Q: What does PBEsol give for Co2SbAsTe2 (No. 4)?
A: The unit-cell volume is 221.9 Å³ and the number of formula units Z is 2.

Task: estimate the r2SCAN result for SrLuSi4N7 (No. 186).
Answer: unit-cell volume (26 atoms) 300.8 Å³

Task: estimate the PBE result for βII-lithium zinc silicate.
Answer: unit-cell volume (Z = 2) 167.2 Å³

Q: What does r2SCAN give for ZnGeSiO5 (No. 146)?
A: The unit-cell volume (hexagonal axes) is 539.0 Å³ and the number of atoms in the cell is 48.

Q: What does rVV10 give for MnFeNi intermetallic (No. 107) (remark: not the ground state)?
A: The unit-cell volume (Z = 2) is 67.32 Å³ and the volume per atom is 11.22 Å³.

Q: What does r2SCAN give for the platinum selenide Pt5Se4 (No. 87)?
A: The unit-cell volume (Z = 2) is 372.4 Å³.

Q: What does r2SCAN give for the yttrium copper germanide Y3CuGe3 (No. 44)?
A: The unit-cell volume is 301.4 Å³ and the number of formula units Z is 2.

Task: estimate the WC result for the barium palladium oxide BaPdO3 (No. 221).
Answer: unit-cell volume (Z = 1) 66.13 Å³